Calculated properties

We ran vdW-DF3-opt2 on Ta2Pb2CS2 [R-3m] and found that its density is 10.06 g/cm³ and its states at Fermi level is 0.317 per eV per atom.

We ran r2SCAN+rVV10 on Hf0.88Si0.12O0.8N0.8 glass (remark: a learned potential made the glass) and found that its density is 9.51 g/cm³.

We ran r2SCAN+rVV10 on Sc4Nb20S41 [R3m] and found that its density is 4.35 g/cm³, its energy above competing phases is 26 meV/atom, its cohesive energy is 5.72 eV/atom and its states at Fermi level is 0.38 per eV per atom.

We ran r2SCAN+rVV10 on Al2O3-HfO2-Y2O3-TiO2 glass (molar ratio 31.7:36:12.2:20.1) (remark: a learned potential made the glass) and found that its density is 5.435 g/cm³, its Young's modulus is 133.329 GPa, its mean coordination of the cations is 5.519, its mean bond length is 2.015 Å and its formation energy is -3.477 eV/atom.